Calculated properties

r2SCAN gives Ru2CuAl [P4mm] a volume of the unit cell (4 atoms) of 51.95 Å³ and a volume per atom of 12.99 Å³.

r2SCAN predicts that Ag2Al2SeS3 [C2] has a unit cell volume of 351.2 Å³ and a number of formula units Z of 2.

PBE predicts that GaSF [P-6m2] has a conventional cell volume (3 atoms) of 55.77 Å³.

PBE predicts that LiFePO4 [Fdd2] has a volume of the unit cell (56 atoms) of 595.2 Å³ and a volume per atom of 10.63 Å³.

r2SCAN predicts that Nb$_2$CN [P4/mmm] has a volume of the conventional unit cell (4 atoms) of 43.92 Å³ and a volume per atom of 10.98 Å³.

PET-OMat-S (machine-learned potential) gives In$_3$Ga$_4$SbAs$_6$ [R3m] a cell volume (hexagonal axes) of 1143 Å³ and a number of atoms in the cell of 42.

r2SCAN predicts that Co$_7$Ir [Fm$\bar{3}$m] has a conventional cell volume of 368.3 Å³ and a number of atoms in the cell of 32.

r2SCAN predicts that ZrGe$_2$ [I4/mmm] has a unit-cell volume (Z = 2) of 108.6 Å³ and a volume per atom of 18.10 Å³.

PBEsol predicts that CaLaAgTe$_3$ [P2$_1$/m] has a volume of the unit cell of 362.1 Å³ and a number of formula units Z of 2.

r2SCAN gives IrPdIn2 [P4/mmm] a unit cell volume (Z = 1) of 68.32 Å³.

r2SCAN+U gives Ba$_3$CrTa$_2$O$_9$ [C2/m] a unit cell volume of 419.4 Å³, a number of formula units Z of 2 and a volume per atom of 13.98 Å³.

r2SCAN gives Y$_2$GaSn$_2$ [C2/m] a cell volume V (20 atoms) of 510.6 Å³.

r2SCAN+D3(BJ)-ATM predicts that BiTeF [P6$_3$mc] has a volume of the unit cell of 162.6 Å³ and a number of formula units Z of 2.

r2SCAN gives PbCu$_2$O$_4$ [I4$_1$/a] a cell volume V of 305.8 Å³ and a number of formula units Z of 4.

BEEF-vdW gives Ta2Mo3IrAl2 [P4mm] a cell volume (8 atoms) of 128.7 Å³ and a volume per atom of 16.08 Å³.

HSE12s predicts that Y$_3$PdZn$_2$ [P$\bar{3}$m1] has a conventional cell volume (Z = 1) of 136.2 Å³.

PBEsol gives HgZn$_3$Te$_4$ [Amm2] a unit cell volume of 471.4 Å³ and a number of formula units Z of 2.

r2SCAN+rVV10 predicts that K3Al2F9 [P63/m] has a unit cell volume of 543.5 Å³ and a number of formula units Z of 2.

PET-OMat-S (machine-learned potential) predicts that InAlPBi [Pmm2] has a unit-cell volume of 117.8 Å³ and a number of atoms in the cell of 4.

r2SCAN predicts that YSeF [P6$_3$/mmc] has a volume of the conventional unit cell (Z = 4) of 256.9 Å³.

r2SCAN+rVV10 gives LaAgTeSe [R$\bar{3}$m] a unit cell volume (hexagonal axes, Z = 6) of 700.6 Å³.

rVV10 gives AlTe [P-3m1] a unit cell volume (4 atoms) of 129.0 Å³.

r2SCAN+rVV10 predicts that AlNOF$_4$ [P4bm] has a cell volume V (14 atoms) of 152.5 Å³.

PBE gives LaRu2As2 [I4/mmm] a conventional cell volume of 192.2 Å³ and a number of atoms in the cell of 10.

PET-MAD-S 1.6 (machine-learned potential) gives Mg$_3$La$_4$Ag [P4/mmm] a volume of the conventional unit cell (8 atoms) of 243.2 Å³ and a volume per atom of 30.41 Å³.

r2SCAN+rVV10 gives V$_2$Pt$_2$Se$_5$Te$_3$ [P3m1] a unit cell volume of 275.1 Å³, a number of formula units Z of 1 and a volume per atom of 22.93 Å³.

AM05 gives ScBa2TaO6 [Amm2] a volume of the unit cell (20 atoms) of 278.7 Å³.

r2SCAN+rVV10 predicts that NaPuCl$_4$ [P4/mmm] has a cell volume V of 149.2 Å³ and a number of atoms in the cell of 6.

PET-OMat-S (machine-learned potential) predicts that K$_4$PbP$_2$ [R$\bar{3}$m] has a unit cell volume (hexagonal axes, 21 atoms) of 822.2 Å³.

r2SCAN predicts that Zr$_3$RhN [Cmcm] has a cell volume of 337.0 Å³ and a number of atoms in the cell of 20.

PBE gives Cd$_2$SeTe [R3m] a conventional cell volume (hexagonal axes, 12 atoms) of 395.0 Å³.

HISS gives TiCoPtAl [F222] a unit cell volume (16 atoms) of 214.1 Å³.